compound	space group	functional	cell volume (hexagonal axes, Z = 3) [Å³]
Cs₂LuScTe₄ (cesium lutetium scandium telluride)	No. 166	SevenNet-0 (machine-learned potential)	912.5